{"compound": "CoSe", "system": "2D slab, parallel-stacked bilayer, Se on top of Se", "method": "PBEsol+DMFT", "electronic specific heat coefficient [mJ/(mol K²)]": 6.302}
{"compound": "Lu2Si2O7", "space_group": "C2/m, #12", "method": "r²SCAN, quasi-harmonic to first order, at constant pressure, with the electrons' part, if any", "Cp(300 K) from r2SCAN [J/(mol K)]": 188}
{"compound": "Mo2CoPt8", "space_group": "C2/m", "method": "DFT-r2SCAN", "energy above the convex hull [meV/atom]": 56, "atomization energy per atom [eV per atom]": 5.80, "N(EF) [per eV per atom]": 0.84, "γ_band [mJ/(mol K²)]": 21.9, "mass density [g/cm³]": 18.25, "formation enthalpy with spin-orbit coupling [eV per atom]": -0.205}
{"compound": "CaSbTe2", "space_group": "P4/mmm, #123", "method": "r²SCAN+rVV10", "energy above the convex hull [meV/atom]": 105, "atomization energy per atom [eV per atom]": 3.42, "N(EF) [per eV per atom]": 0.34, "γ_band [mJ/(mol K²)]": 3.20, "mass density [g/cm³]": 5.47, "formation enthalpy with spin-orbit coupling [eV per atom]": -0.907}